## Co2MnAl(111) (Fm-3m)/ThO2(111) (Fm-3m)
r2SCAN+rVV10 results
remark: this method failed a lab check: work of separation
work of separation: 2.17 J/m²

## Fm-3m SrF2(111) on I4/mmm Ba2ZnN2(101)
r2SCAN+rVV10 results
work of separation: 0.403 J/m²
shortest distance across: 2.67 Å
interface dipole: 1.18 eV

## NiCl2(0001) (R-3m)/WSe2(0001) (P63/mmc)
r2SCAN+rVV10 results
work of separation: 0.315 J/m²
shortest distance across: 3.75 Å
interface dipole: 0.000453 eV

## IrO2(110) (P42/mnm)/Po(100) (Pm-3m)
r2SCAN+rVV10 results
work of separation: 1.76 J/m²
shortest distance across: 2.26 Å
contact potential: 1.61 eV

## MgCl2(0001) (P-3m1)/HgCdTe2(100) (P-4m2) [zincblende (110)]
r2SCAN+rVV10 results
work of separation: 0.139 J/m²
shortest distance across: 3.75 Å
interface dipole: -0.0325 eV

## Pnma Ir2Si(010) on P3121 Te(10-10)
r2SCAN+rVV10 results
remark: this method failed a lab check: work of separation
work of separation: 2.02 J/m²

## SiGe(110) (F-43m)/HgCdTe2(100) (P-4m2) [zincblende (110)]
r2SCAN+rVV10 results
work of separation: 1.22 J/m²
shortest distance across: 2.48 Å

## P213 CoSi(100) on P63/mmc Sr(0001)
r2SCAN+rVV10 results
work of separation: 2.13 J/m²
shortest distance across: 2.82 Å
contact potential: 1.82 eV

## CaSO4(100) (Cmcm)/ZrO2(111) (Fm-3m)
r2SCAN+rVV10 results
work of separation: 0.906 J/m²
shortest distance across: 2.22 Å
interface dipole: 0.216 eV

## Nb2GaC(0001) (P63/mmc)/Yb3Si5(10-10) (P-62m)
r2SCAN+rVV10 results
work of separation: 3.80 J/m²
shortest distance across: 2.52 Å

## P42/mnm IrO2(110) on Fm-3m ThN(111)
r2SCAN+rVV10 results
work of separation: 6.02 J/m²
shortest distance across: 2.23 Å
contact potential: 2.33 eV

## P4/mmm TiAl(001) on P-3m1 CaCd2As2(10-11)
r2SCAN+rVV10 results
remark: this method failed a lab check: work of separation
work of separation: 2.85 J/m²

## RuO2(100) (P42/mnm)/Al(111) (Fm-3m), fit 4
r2SCAN+rVV10 results
work of separation: 5.14 J/m²
shortest distance across: 1.77 Å
contact potential: 1.81 eV

## AgAlTe2(110) (I-42d)/Pr2O3(01-11) (P-3m1)
r2SCAN+rVV10 results
work of separation: 0.994 J/m²
shortest distance across: 1.75 Å
interface dipole: 1.61 eV

## Cu3Au(111) coating on anti-CdI2-structured Ta2C(0001)
r2SCAN+rVV10 results
work of separation: 4.26 J/m²
work of adhesion (at most twice the metal's surface energy): 3.26 J/m²
contact angle: 0 degrees
spacing: 2.23 Å

## Pd(001) coating on rutile-structured IrO2(110)
r2SCAN+rVV10 results
work of separation: 2.30 J/m²
work of adhesion (at most twice the metal's surface energy): 2.30 J/m²
contact angle: 85 degrees
spacing: 1.50 Å

## Li2Se(110) (Fm-3m)/CsPbBr3(110) (Pm-3m)
r2SCAN+rVV10 results
work of separation: 0.54 J/m²
shortest distance across: 2.55 Å
interface dipole: -0.30 eV

## BaNbO3(110) (Pm-3m)/MgTe2O5(110) (Pbcn)
r2SCAN+rVV10 results
remark: this method failed a lab check: work of separation
work of separation: 2.28 J/m²

## Pm-3n Nb3Pt(111) on P-3m1 CaMg2As2(0001)
r2SCAN+rVV10 results
remark: this method failed a lab check: work of separation
work of separation: 2.49 J/m²

## I4/mmm In(001) on Cmcm ZrSi2(010)
r2SCAN+rVV10 results
work of separation: 2.09 J/m²
shortest distance across: 2.71 Å

## BaS(100) (Fm-3m)/RbI(100) (Fm-3m)
r2SCAN+rVV10 results
work of separation: 0.230 J/m²
shortest distance across: 3.42 Å
interface dipole: -0.134 eV

## Fm-3m PbSe(111) on Cmc21 Ag5SbS4(010)
r2SCAN+rVV10 results
work of separation: 0.32 J/m²
shortest distance across: 3.03 Å
interface dipole: -0.64 eV

## Fm-3m VN(100) on P213 PtAl(110)
r2SCAN+rVV10 results
work of separation: 1.63 J/m²
shortest distance across: 1.85 Å
contact potential: -0.97 eV

## CuAl2(211) (I4/mcm)/Ta5Si3(101) (I4/mcm)
r2SCAN+rVV10 results
work of separation: 3.34 J/m²
shortest distance across: 2.31 Å
contact potential: 0.02 eV

## RuAl2(101) (Fddd)/SrCaSi(001) (Pnma)
r2SCAN+rVV10 results
work of separation: 1.70 J/m²
shortest distance across: 2.64 Å
interface dipole: 2.71 eV

## ZrO2(100) (P42/nmc)/GaSb(110) (F-43m)
r2SCAN+rVV10 results
work of separation: 0.897 J/m²
shortest distance across: 1.83 Å
interface dipole: -1.61 eV

## LiO(0001) (P63/mmc)/Nb2O5(100) (C2/c)
r2SCAN+rVV10 results
work of separation: 0.62 J/m²
shortest distance across: 1.91 Å
interface dipole: -1.34 eV

## GeSe(001) (Pnma)/Sr2Nb2O7(010) (Cmc21)
r2SCAN+rVV10 results
work of separation: 0.36 J/m²
shortest distance across: 1.91 Å
interface dipole: 0.25 eV

## C(0001) (P63/mmc)/SnSe(100) (Pnma)
r2SCAN+rVV10 results
remark: this method failed a lab check: work of separation
work of separation: 0.334 J/m²

## Ho(0001) (P63/mmc)/Ta6S(10-1) (C2/c)
r2SCAN+rVV10 results
work of separation: 3.06 J/m²
shortest distance across: 2.57 Å
contact potential: -0.41 eV

## TiN(100) (Fm-3m)/Li3Sb(110) (Fm-3m), fit 2
r2SCAN+rVV10 results
remark: this method failed a lab check: work of separation
work of separation: 0.704 J/m²

## NbN(100) (Fm-3m)/AlGaAs2(112) (P-4m2) [zincblende (110)]
r2SCAN+rVV10 results
remark: this method failed a lab check: work of separation
work of separation: 1.15 J/m²